Computed values

| Formula | Symmetry | Theory | Result |
|---|---|---|---|
| monoclinic Cs1 Rb1 S1 Se2 Si1 | #12 | r²SCAN+rVV10 | E$_{hull}$ 0.0 meV/atom; E$_{coh}$ 3.71 eV/atom; mass per unit volume 3.62 g cm⁻³ |
| orthorhombic Cs1 Cu1 F6 Tl1 | #74 | r2SCAN | E$_{hull}$ 12 meV/atom; E$_{coh}$ 3.54 eV/atom; mass per unit volume 5.36 g cm⁻³; DFT+SOC formation energy -2.195 eV/atom |